Computed values

TiV3(PO4)6 (R3) by r²SCAN+U → distance between the nearest phosphorus and oxygen atoms 1.52 angstrom, distance between the nearest vanadium and oxygen atoms 1.82 angstrom, distance between the nearest titanium and oxygen atoms 1.93 angstrom
Fe<sub>3</sub>Co<sub>8</sub>Ga<sub>5</sub> (R-3m) by r²SCAN → distance between the nearest cobalt and gallium atoms 2.42 angstrom, distance between the nearest iron and cobalt atoms 2.45 angstrom
MgCdS<sub>2</sub> (P1) by r²SCAN → distance between the nearest magnesium and sulfur atoms 2.43 angstrom, distance between the nearest cadmium and sulfur atoms 2.51 angstrom
Ag2BrCl4 (C2/m) by r²SCAN+rVV10 → distance between the nearest bromine and chlorine atoms 2.34 angstrom, distance between the nearest silver and chlorine atoms 2.38 angstrom
Ce<sub>3</sub>Mn<sub>2</sub>N<sub>6</sub> (I4/mmm) by r²SCAN → distance between the nearest manganese and nitrogen atoms 1.91 angstrom, distance between the nearest cerium and nitrogen atoms 2.22 angstrom
C<sub>16</sub>H<sub>12</sub>N<sub>2</sub>O<sub>3</sub> (P-1) by r²SCAN+rVV10 → distance between the nearest hydrogen and nitrogen atoms 1.04 angstrom, distance between the nearest carbon and hydrogen atoms 1.08 angstrom, distance between the nearest carbon and oxygen atoms 1.22 angstrom, distance between the nearest carbon and nitrogen atoms 1.30 angstrom, shortest C–C distance 1.38 angstrom
Fe3CrSb2(PO4)6 (R3) by r²SCAN+U → distance between the nearest phosphorus and oxygen atoms 1.51 angstrom, distance between the nearest iron and oxygen atoms 1.88 angstrom, distance between the nearest chromium and oxygen atoms 1.98 angstrom, distance between the nearest antimony and oxygen atoms 2.07 angstrom
Ca<sub>2</sub>Co<sub>2</sub>CP<sub>2</sub> (C2/m) by r²SCAN → distance between the nearest cobalt and carbon atoms 1.74 angstrom, distance between the nearest cobalt and phosphorus atoms 2.22 angstrom, distance between the nearest calcium and carbon atoms 2.60 angstrom